formula	space group	method	result
BaSi6ON8	No. 44	r²SCAN	volume of the conventional unit cell (32 atoms) 382.1 Å³
Mg2Ir5ZnB2	No. 127	r²SCAN	unit-cell volume 257.4 Å³; number of atoms in the cell 20; volume per atom 12.87 Å³
Mg3Y2Zr	No. 123	r²SCAN	cell volume V 153.7 Å³; number of formula units Z 1
LiBa2O2Br	No. 139	r²SCAN+rVV10	unit cell volume 266.8 Å³; number of formula units Z 2; volume per atom 22.23 Å³
rock salt hafnium nitride	-	GGA-PBE	volume of the conventional unit cell 93.24 Å³; number of atoms in the cell 8
ScMgCu4Al2	No. 123	r²SCAN	volume of the unit cell 114.4 Å³; number of atoms in the cell 8
Sc5AlN6	No. 123	GGA-PBEsol	unit cell volume (Z = 1) 129.5 Å³
HfNb3S8	No. 121	GGA-PBE	unit cell volume (Z = 2) 460.7 Å³
potassium ytterbium diselenide	No. 194	r²SCAN	unit cell volume 224.2 Å³; number of formula units Z 2; volume per atom 28.02 Å³
RuCuAl2	No. 67	vdW-DF-C09	volume of the conventional unit cell (Z = 4) 212.5 Å³
ZrAuLi	No. 107	LDA	unit cell volume (Z = 2) 101.0 Å³; volume per atom 16.83 Å³
gallium telluride	No. 160	r²SCAN+D4	cell volume (hexagonal axes, 12 atoms) 367.2 Å³